Simulation summary

Formula & Space group & System & Theory & Result \\
\hline
LuCo3CuC & P6/mmm & +1.6% uniaxial strain along [0001] & r2SCAN meta-GGA & lattice constant a 4.925 Å; lattice constant c 6.722 Å; density 10.05 g/cm³; mean distance to the nearest neighbour 2.174 Å; shortest distance from Lu to its first shell of neighbours 2.789 Å; longest distance from Lu to its first shell of neighbours 3.361 Å \\
MnNbTa & Ima2, No. 46 & - & MS0 & volume 15.6 Å³ per atom \\